| crystal | symmetry | case | theory | remark | result |
|---|---|---|---|---|---|
| ordered In$_{0.8}$Ga$_{0.2}$Sb | Imm2 | -1.2% biaxial strain parallel to (001) | PBEsol | without LO-TO splitting | maximum zone-center phonon frequency (no LO-TO splitting) 205 cm^-1 |
| half-Heusler MnNiSb | F$\bar{4}$3m | - | r2SCAN | - | mean Bader basin volume V$_{Bader}$ of Mn 12.8 Å^3; mean Bader basin volume V$_{Bader}$ of Ni 14.4 Å^3; mean Bader basin volume V$_{Bader}$ of Sb 23.9 Å^3 |